Computed values

- Ca2Pd3Bi5 [Cmc21]: r2SCAN+rVV10 energy above the convex hull 49 meV atom⁻¹, cohesive energy 3.58 eV atom⁻¹, DOS at the Fermi level 0.36 per eV per atom, unenhanced Sommerfeld coefficient γ 8.4 mJ/(mol K²), ρ_calc 9.66 g/cm3, DFT+SOC formation energy -0.495 eV atom⁻¹
- LaTaVGe₂ [I4̄m2]: r²SCAN energy above the convex hull 90 meV atom⁻¹, cohesive energy 5.43 eV atom⁻¹, DOS at the Fermi level 0.47 per eV per atom, unenhanced Sommerfeld coefficient γ 5.50 mJ/(mol K²), ρ_calc 8.57 g/cm3, DFT+SOC formation energy -0.572 eV atom⁻¹
- PrMg [Pm3̄m]: r²SCAN energy above the convex hull 0.0 meV atom⁻¹, DOS at the Fermi level 1.05 per eV per atom, unenhanced Sommerfeld coefficient γ 4.96 mJ/(mol K²), ρ_calc 4.54 g/cm3
- Y₆GeS₄ [Cmcm]: r²SCAN energy above the convex hull 24 meV atom⁻¹, cohesive energy 5.55 eV atom⁻¹, DOS at the Fermi level 0.44 per eV per atom, unenhanced Sommerfeld coefficient γ 11.4 mJ/(mol K²), ρ_calc 4.86 g/cm3
- Ca3CuAg3 [C2/m]: r²SCAN energy above the convex hull 32 meV atom⁻¹, cohesive energy 2.92 eV atom⁻¹, DOS at the Fermi level 0.48 per eV per atom, unenhanced Sommerfeld coefficient γ 7.91 mJ/(mol K²), ρ_calc 4.96 g/cm3
- PdCuZn₄ [C2/m]: r²SCAN energy above the convex hull 44 meV atom⁻¹, cohesive energy 2.56 eV atom⁻¹, DOS at the Fermi level 0.25 per eV per atom, unenhanced Sommerfeld coefficient γ 3.60 mJ/(mol K²), ρ_calc 8.87 g/cm3
- Ta₃V₇Si₆ [P6̄2m]: r²SCAN energy above the convex hull 21 meV atom⁻¹, cohesive energy 5.91 eV atom⁻¹, DOS at the Fermi level 0.54 per eV per atom, unenhanced Sommerfeld coefficient γ 20.2 mJ/(mol K²), ρ_calc 7.97 g/cm3, DFT+SOC formation energy -0.627 eV atom⁻¹
- MnPd2Pt [P4/mmm]: r²SCAN energy above the convex hull 0.0 meV atom⁻¹, cohesive energy 4.69 eV atom⁻¹, DOS at the Fermi level 0.90 per eV per atom, unenhanced Sommerfeld coefficient γ 8.48 mJ/(mol K²), ρ_calc 12.92 g/cm3, DFT+SOC formation energy -0.408 eV atom⁻¹
- PbCuOsO₅ [C2/c]: r2SCAN+U energy above the convex hull 49 meV atom⁻¹, DOS at the Fermi level 0.06 per eV per atom, unenhanced Sommerfeld coefficient γ 1.12 mJ/(mol K²), ρ_calc 8.27 g/cm3, DFT+SOC formation energy -1.089 eV atom⁻¹
- Ta₄VGe₃ [I4/mcm]: r²SCAN energy above the convex hull 10 meV atom⁻¹, cohesive energy 6.44 eV atom⁻¹, DOS at the Fermi level 0.35 per eV per atom, unenhanced Sommerfeld coefficient γ 6.64 mJ/(mol K²), ρ_calc 13 g/cm3, DFT+SOC formation energy -0.427 eV atom⁻¹
- Y₂AlSi₂ [Immm]: r²SCAN energy above the convex hull 0.0 meV atom⁻¹, cohesive energy 5.01 eV atom⁻¹, DOS at the Fermi level 0.46 per eV per atom, unenhanced Sommerfeld coefficient γ 5.45 mJ/(mol K²), ρ_calc 4.26 g/cm3
- ZrTiCS [P6₃mc]: r²SCAN energy above the convex hull 33 meV atom⁻¹, cohesive energy 6.69 eV atom⁻¹, DOS at the Fermi level 0.22 per eV per atom, unenhanced Sommerfeld coefficient γ 2.08 mJ/(mol K²), ρ_calc 5.43 g/cm3
- Hf₂RuPd [Fm3̄m]: r²SCAN energy above the convex hull 89 meV atom⁻¹, cohesive energy 6.46 eV atom⁻¹, DOS at the Fermi level 0.71 per eV per atom, unenhanced Sommerfeld coefficient γ 6.68 mJ/(mol K²), ρ_calc 13.4 g/cm3, DFT+SOC formation energy -0.691 eV atom⁻¹
- Na2CeTiS4 [P2/m]: r²SCAN energy above the convex hull 73 meV atom⁻¹, cohesive energy 4.60 eV atom⁻¹, DOS at the Fermi level 0.40 per eV per atom, unenhanced Sommerfeld coefficient γ 7.44 mJ/(mol K²), ρ_calc 3.45 g/cm3
- Sc₉In₂Al [P4/mmm]: r²SCAN energy above the convex hull 24 meV atom⁻¹, cohesive energy 4.05 eV atom⁻¹, DOS at the Fermi level 0.64 per eV per atom, unenhanced Sommerfeld coefficient γ 18.2 mJ/(mol K²), ρ_calc 4.02 g/cm3
- Pd₄Ag₂Au₅ [P1̄]: r²SCAN energy above the convex hull 3 meV atom⁻¹, cohesive energy 3.69 eV atom⁻¹, DOS at the Fermi level 0.28 per eV per atom, unenhanced Sommerfeld coefficient γ 7.3 mJ/(mol K²), ρ_calc 14.93 g/cm3, DFT+SOC formation energy -0.124 eV atom⁻¹